r2SCAN+rVV10 run on Cs₂Cu₂CdBr₆ [C2/m] finished: nearest-neighbour Cu–Br distance = 2.35 Å, nearest-neighbour Cd–Br distance = 2.75 Å, nearest-neighbour Cs–Br distance = 3.69 Å
r2SCAN run on Sc₃Ni₈Ga [R3m] finished: gallium electric field gradient (Vzz) = -0.45 ×10²¹ V/m², gallium electric field gradient (EFG) asymmetry parameter = 0.00, magnitude of the Ga quadrupole coupling constant = 1.85 MHz, highest NQR transition frequency for Ga = 0.923 MHz
r2SCAN shifted to the HSE06 gap run on Ce₂O₂(CN₂) [P6₃/mmc] finished: lowest photon energy with direct absorption coefficient α_dir ≥ 1 μm⁻¹ = 3.25 eV, calculated offset of the absorption onset above the band gap = 0.04 eV, lowest photon energy with direct absorption coefficient α_dir ≥ 10 μm⁻¹ = 3.26 eV, optical absorption coefficient for vertical transitions at a wavelength of 589 nm = 0.00 per μm, η_max of an ideal 0.5 μm thick solar cell (direct transitions only) = 2.4 %
PBEsol run on Sr₂Rh₄BiSb₃ [C222], Cd_Sb defect (5-fold site), on 1 of 9 sublattice sites finished: substitutional energy = 1.5 eV
r2SCAN+rVV10 shifted to the HSE06 gap run on Cs₂Ba₂US₆ [C2/m] finished: 589 nm index of refraction with vibration direction nearly normal to (001) = 2.15, refractive index at 589 nm in a direction 6° from the a axis = 2.26, n (E ∥ b, λ = 589 nm) = 2.28
r2SCAN with HSE06 band edges run on LiAuF4 [C2/c], Li vacancy (remark: further charges may be stable) finished: zero-phonon line for electron capture in charge state 0 = 2.67 eV, reorganisation energy λ for electron capture by a centre of charge 0 = 0.78 eV, mean energy of the phonons coupled to electron capture by a center of charge 0 = 61 meV, lower-bound Huang-Rhys factor for capture of an electron by the defect with charge 0 = 12.8, classical NMP barrier (e⁻ capture, initial charge state 0) = 1.14 eV, Eem (radiative e⁻ capture, initial charge 0) = 1.89 eV
r2SCAN run on PbInF₄ [P1̄] finished: enthalpy of formation = -2.5 eV atom⁻¹
r2SCAN run on UCoAl₄ [P6̄2m] finished: calculated band gap including spin-orbit coupling = 0.00 eV
HSE06 run on NbNi2Si3 [P-4m2], on the lattice of VNi2Si3 finished: lowest zone-centre optic mode frequency (negative when imaginary) = 155.7 cm⁻¹
PET-OMAD-S (machine-learned potential) run on BaMgAl [I4/mmm], +2% strain applied along the [110] axis (remark: without LO-TO splitting) finished: highest Γ-point phonon frequency = 288 cm⁻¹
HSE06 run on Mg₂CdTeSe₂ [Cmc2₁] finished: calculated smallest direct band-gap energy Eg,dir = 2.82 eV, calculated band gap including spin-orbit coupling = 2.63 eV, calculated direct gap Eg,dir with spin-orbit coupling included = 2.63 eV
r2SCAN+rVV10 run on LiPbPuBr₆ [P3̄1c] finished: conduction-band density-of-states effective mass = 10 m₀, effective density of states in the conduction band at 300 K = 7.9e+20 cm⁻³, separation between the lowest conduction band and the next one of the same spin = 0.00 eV, energy of the opposite-spin conduction band minimum above the CBM = 1.55 eV, hole density-of-states effective mass = 23 m₀, Nv at 300 K = 2.8e+21 cm⁻³
r2SCAN run on YSc(AsO₄)₂ [I4̄m2] finished: conduction-band density-of-states effective mass = 0.59 m₀, effective density of states in the conduction band at 300 K = 1.1e+19 cm⁻³, energy separation to the next conduction band = 0.58 eV, hole effective mass = 3.1 m₀, hole density-of-states effective mass = 4.9 m₀, Nv at 300 K = 2.7e+20 cm⁻³
r2SCAN run on Ti₇Mn₂ [C2/m], (001)-plane biaxial strain: +0.8% finished: longest center-to-vertex distance in the Ti coordination polyhedron = 3.065 Å, lattice strain Δd/d0 of the (001) planes = -0.618 %
r2SCAN run on Y2Ir [Pnma] finished: reflectance at 450 nm = 45 %, reflectance at 550 nm = 46 %, reflectance at 633 nm = 50 %, reflectance at 650 nm = 51 %
RPBE against the same mixture relaxed again run on SrBeSi [P6₃/mmc], compare: mixture finished: E_RPBE(compound) − E_RPBE(competing-phase mixture) = 46 meV atom⁻¹
vdW-DF3-opt2 run on Mn₃Al₂Si₃O₁₂ [Ia3̄d] finished: elastic constant C33 = 286 GPa, elastic constant C44 = 81.9 GPa, elastic constant C66 = 81.9 GPa; vs lab value: C44 95.2 GPa (spessartite, garnet, single crystal, 298 K, 95 mol% spessartite)
EAM (force field) run on FePdNi [P6̄m2] finished: lowest zone-centre optic mode frequency (negative when imaginary) = -113.3 cm⁻¹
r2SCAN run on MgCu₈In₃ [R3m] finished: imaginary part of the interband dielectric function at 3 eV = 9.5, imaginary part of the interband dielectric function at 5 eV = 5.4
r2SCAN+D3(BJ) run on AlSeI [C2/m] finished: lowest zone-centre optic mode frequency (negative when imaginary) = 32.86 cm⁻¹
r2SCAN + spin-orbit coupling run on Li₇Ge₂ [Cmmm] (remark: The undoped crystal's own electrons and holes change the coefficient by 10 μV/K or more up to 10²¹ per cm³ at 300 K, up to 10²¹ at 600 K and up to 10²¹ at 900 K, and the second set's often at heavier doping and lower temperature too. Those values, of which some even have their sign reversed, hang on the overlap, and on giving electrons and holes the same relaxation time. r2SCAN can close a real gap. HSE06 gives these bands no gap) finished: σaa/τ at zero doping and T = 300 K = 84 ×10¹⁸ per Ω m s, σaa/τ at zero doping and T = 600 K = 85 ×10¹⁸ per Ω m s, σaa/τ at zero doping and T = 900 K = 85 ×10¹⁸ per Ω m s, σbb/τ at zero doping and T = 300 K = 29 ×10¹⁸ per Ω m s, σbb/τ at zero doping and T = 600 K = 30 ×10¹⁸ per Ω m s, σbb/τ at zero doping and T = 900 K = 32 ×10¹⁸ per Ω m s
r2SCAN run on Sc2Pt2Al3Ge [Cm] finished: worst-axis resistivity scaling figure of merit ρ0 × λ = 48.6 ×10⁻¹⁶ Ω m²
r2SCAN run on Ca₂IrPd₃Sn₄ [P4̄m2] finished: enthalpy of formation = -0.6 eV atom⁻¹
r2SCAN run on LaFeCoC2 [I-4m2] finished: enthalpy of formation = -0.1 eV atom⁻¹
r2SCAN+U run on Y2VO5 [C2/c], (110) surface, ending in O over VO finished: local moment on the vanadium atoms nearest the surface = 1.21 Bohr magnetons
r2SCAN+U run on yttrium nickelate (YNiO₃) [R3̄c] finished: net magnetization = 0.2 μB/atom
r2SCAN run on SrMg₅Ir₂ [Immm] finished: B0 = 54 GPa
PBEsol run on Nb₆V [R3̄], (0001)-plane biaxial strain: +0.75% finished: mean atomic volume = 17 A^3/atom
HSE06 run on Mo(S₁₋ₓTeₓ)₂ (x = 0.6335) [P6₃/mmc], chemically disordered alloy finished: calculated band gap including spin-orbit coupling = 1.31 eV, calculated smallest direct band-gap energy Eg,dir = 1.58 eV, calculated bandgap bowing coefficient b = 0.05 eV
RPA+ on r2SCAN's orbitals run on θ-aluminum oxide, vacancy-mediated carbon diffusion on the oxygen sublattice, q = 0 (remark: r2SCAN's barrier changed by +0.39 eV from the smaller supercell to the larger, so it may not be converged in the cell's size; this method missed its lab check) finished: migration barrier along [0 1 0] = 3.52 eV
r2SCAN run on Ti₈MnB₁₈ [R3̄m] finished: B0 = 249 GPa
r2SCAN+rVV10 run on LiInThBr6 [P-31c] finished: formation energy relative to the convex hull = 41 meV atom⁻¹, cohesive energy Ec = 3.78 eV atom⁻¹, D_calc = 4.47 g/cm^3, formation energy with SOC = -1.605 eV atom⁻¹